1. Cs2N3I in No. 127: r2SCAN unit cell volume (Z = 2) 366.8 Å³
2. FeGe in No. 119: r2SCAN cell volume (4 atoms) 60.84 Å³